Cd1 La4 O1 S6 (space group P63mc) by r2SCAN → cell volume (Z = 2) 546.1 Å³
Al2 As5 B1 Ga1 In1 (space group R3m) by PET-OMat-S (machine-learned potential) → cell volume (hexagonal axes) 684.4 Å³, number of formula units Z 3
Sc4Cr2MnReC2Si4 (space group P1) by PBEsol → cell volume 198.1 Å³, number of formula units Z 1
CePdSb (space group P63/mmc) by PBEsol → cell volume 139.8 Å³, number of formula units Z 2
Pd7 Sb2 Sn1 (space group I4/mmm) by r2SCAN → cell volume 358.6 Å³, number of formula units Z 2
Ag1 In2 Sb1 Te2 (space group I-4m2) by BEEF-vdW → cell volume (Z = 2) 439.9 Å³, volume per atom 36.65 Å³
CaB6 (space group Pm-3m) by PBE → cell volume 71.35 Å³, number of formula units Z 1, volume per atom 10.19 Å³
As1 Nb2 Rb3 Se11 (space group Cc) by MS2 → cell volume 2051 Å³, number of formula units Z 4, volume per atom 30.16 Å³
Co3Ni2 (space group C2/m) by PBEsol → cell volume 103.9 Å³, number of atoms in the cell 10
C1 Hf3 N3 W1 (space group Amm2) by HSE06 → cell volume 181.9 Å³, number of atoms in the cell 16
Co5 H1 (space group P-1) by r2SCAN → cell volume 110.3 Å³, number of formula units Z 2, volume per atom 9.190 Å³
C2 Er1 Gd2 Rh13 (space group P6/mmm) by PBE+U → cell volume (18 atoms) 284.9 Å³, volume per atom 15.83 Å³
As2 Ga1 In2 Sb1 (space group P3m1) by PBEsol → cell volume (Z = 1) 170.1 Å³
NaPbF3 (space group R3c) by r2SCAN+rVV10 → cell volume (hexagonal axes, 30 atoms) 458.7 Å³
La1 Nb1 O4 (space group Cmc21) by MACE-MPA-0 (machine-learned potential) → cell volume (Z = 4) 341.0 Å³
Ba3 Lu4 O9 (space group R32) by r2SCAN → cell volume (hexagonal axes, 48 atoms) 775.7 Å³, volume per atom 16.16 Å³
La2NiAlO6 (space group R32) by r2SCAN+U → cell volume (hexagonal axes) 669.0 Å³, number of formula units Z 6, volume per atom 11.15 Å³
P1 Te1 Y2 (space group R-3m) by SCAN → cell volume (hexagonal axes, Z = 3) 309.8 Å³
IrSn2 (space group C2/m) by MACE-MPA-0 (machine-learned potential) → cell volume (Z = 4) 248.8 Å³
Ga3 Ta1 (space group I4/mmm) by PET-MAD-S 1.6 (machine-learned potential) → cell volume (8 atoms) 123.6 Å³
Co1 Na1 Se2 (space group P-3m1) by r2SCAN → cell volume (Z = 1) 75.12 Å³
As2 Ge1 Te4 (space group Cm) by r2SCAN+rVV10 → cell volume (Z = 2) 391.8 Å³, volume per atom 27.99 Å³
O4 Sc2 Th1 (space group Cmcm) by r2SCAN → cell volume 353.6 Å³, number of formula units Z 4
Cu2 Te1 (space group P21/c) by vdW-DF3-opt2 → cell volume (12 atoms) 211.3 Å³
Ni1 O6 Se1 Zn2 (space group C2/c) by r2SCAN+U → cell volume (40 atoms) 420.8 Å³, volume per atom 10.52 Å³
Mg5 S4 Te1 (space group I-4) by LDA → cell volume (20 atoms) 482.4 Å³
Hf2ZrS6 (space group P-3m1) by PBE+D3(BJ) → cell volume 194.4 Å³, number of formula units Z 1, volume per atom 21.60 Å³
Al1 Bi1 Ni6 (space group Pmm2) by PBEsol → cell volume (8 atoms) 97.28 Å³
Mg2 Se3 Sr1 (space group Immm) by vdW-DF2 → cell volume (12 atoms) 314.5 Å³, volume per atom 26.21 Å³
Ni1 P1 Ti1 (space group P21/m) by r2SCAN → cell volume 222.1 Å³, number of atoms in the cell 18
pyrite-type SiP2 (space group Pa-3) by PET-OMat-S (machine-learned potential) → cell volume (Z = 4) 189.0 Å³, volume per atom 15.75 Å³
CaTiB4C4 (space group P4/m) by PBEsol → cell volume (Z = 1) 90.67 Å³